Simulation summary

K3Se6Ta in P1 by PET-MAD, harmonic (on a structure that the potential relaxed and DFT didn't) => upper edge divided by lower edge of the lowest-frequency gap in the phonon spectrum computed with a machine-learning force field (1 without a gap) 1.28, ZPE (MLIP) 22.2 meV atom⁻¹, MLIP vibrational entropy S_vib at 298 K 446 J/(mol K), MLIP harmonic CV(298 K) 240 J/(mol K)
Gd2O7Rb8 in P2_1/c by a learned potential, harmonic, on a structure that the potential relaxed and DFT didn't => upper edge divided by lower edge of the lowest-frequency gap in the phonon spectrum computed with a machine-learning force field (1 without a gap) 1.53, ZPE (MLIP) 31.9 meV atom⁻¹, MLIP vibrational entropy S_vib at 298 K 668 J/(mol K)
AuBa2CdPb6 in Cm, element: Ba by a learned potential, harmonic, on a structure that the potential relaxed and DFT didn't => upper edge divided by lower edge of the lowest-frequency gap in the phonon spectrum computed with a machine-learning force field (1 without a gap) 1.09, ZPE (MLIP) 12.7 meV atom⁻¹, MLIP vibrational entropy S_vib at 298 K 568 J/(mol K), MLIP-predicted mean barium phonon frequency 54 cm⁻¹, rms displacement of Ba along one axis at 298 K from a machine-learned potential 0.179 Å
nickel(III) fluoride (NiF3) in P312 by PET-OMat, harmonic (on a structure that the potential relaxed and DFT didn't) => upper edge divided by lower edge of the lowest-frequency gap in the phonon spectrum computed with a machine-learning force field (1 without a gap) 1.06, ZPE (MLIP) 58.4 meV atom⁻¹, MLIP vibrational entropy S_vib at 298 K 83.6 J/(mol K), MLIP harmonic CV(298 K) 80.8 J/(mol K)
Al2B2CaO7 in R32 by PET-MAD, harmonic (on a structure that the potential relaxed and DFT didn't) => upper edge divided by lower edge of the lowest-frequency gap in the phonon spectrum computed with a machine-learning force field (1 without a gap) 1.02, ZPE (MLIP) 100.2 meV atom⁻¹, MLIP vibrational entropy S_vib at 298 K 182 J/(mol K), MLIP harmonic CV(298 K) 185 J/(mol K)
AuBaPb3 in I4mm, element: Ba by a learned potential, harmonic, on a structure that the potential relaxed and DFT didn't => upper edge divided by lower edge of the lowest-frequency gap in the phonon spectrum computed with a machine-learning force field (1 without a gap) 1.1, ZPE (MLIP) 12.9 meV atom⁻¹, MLIP vibrational entropy S_vib at 298 K 279.0 J/(mol K), MLIP-predicted mean barium phonon frequency 58 cm⁻¹, rms displacement of Ba along one axis at 298 K from a machine-learned potential 0.159 Å
CrLaLi3N3 in R-3 by PET-OMat, harmonic, on a structure that the potential relaxed and DFT didn't => upper edge divided by lower edge of the lowest-frequency gap in the phonon spectrum computed with a machine-learning force field (1 without a gap) 1.06, ZPE (MLIP) 68.1 meV atom⁻¹, MLIP vibrational entropy S_vib at 298 K 144.0 J/(mol K)
Ba2BiF in P4/nmm by PET-MAD, harmonic (on a structure that the potential relaxed and DFT didn't) => upper edge divided by lower edge of the lowest-frequency gap in the phonon spectrum computed with a machine-learning force field (1 without a gap) 1.34, ZPE (MLIP) 20.3 meV atom⁻¹, MLIP vibrational entropy S_vib at 298 K 184.0 J/(mol K), MLIP harmonic CV(298 K) 96.8 J/(mol K)